First-principles data

r²SCAN-L run on VNO2Cl6 [Cmmm, No. 65] finished: calculated band gap Eg = 0.59 eV
r²SCAN+rVV10 shifted to the HSE06 gap run on barium tin phosphide BaSn2P2 [P4_2mc, No. 105] finished: calculated energy difference ΔE (absorption onset minus band gap) = 0.24 eV, optical absorption edge at 10 μm⁻¹ (direct transitions only) = 2.04 eV, α_direct at λ = 589 nm = 13 per μm, maximum theoretical PV efficiency for a 0.5-micrometer-thick absorber (direct absorption only) = 23.8 %
r2SCAN meta-GGA run on HfZr2Ni4Bi2Sb2 [I-42m] finished: heat of formation = -0.57 eV per atom
r2SCAN meta-GGA run on Zn-Ga-Al compound Zn3Ga2Al3 [Immm, No. 71] finished: Vzz(Ga) = -0.64 ×10²¹ V/m², (Vxx − Vyy)/Vzz at the Ga site = 0.78, magnitude of CQ(Ga) = 2.64 MHz, position of the highest-frequency peak in the gallium NQR spectrum = 1.45 MHz
r2SCAN meta-GGA run on Sc3GaC [Pm-3m] finished: colour parameter L* = 74, CIELAB a* (+ red, − green) = 1, b* (CIELAB color) = -9, metric chroma C*ab = 9
r²SCAN+rVV10 with HSE06 band edges run on indium telluride In2Te3 [I4_1md, No. 109], indium interstitial (remark: further charges may be stable) finished: (+1/0) thermodynamic transition level above the valence band edge = 1.85 eV, (+1/0) thermodynamic transition level below the conduction band edge = 0.06 eV
r²SCAN+rVV10 run on a-Si0.64Zr0.17Ca0.1Al0.09O1.172N0.456 (remark: a learned potential made the glass) finished: harmonic vibrational heat capacity per unit mass at 500 K = 0.818 J/g·K, harmonic vibrational heat capacity per unit mass at 600 K = 0.865 J/g·K
r²SCAN+rVV10 with HSE06 band edges run on film of fcc Pd(100) on cubic CaS(100) (remark: this method failed a lab check: a barrier's change between two metals on one substrate) finished: barrier height ΦBn = 1.32 eV, barrier height ΦBp = 2.07 eV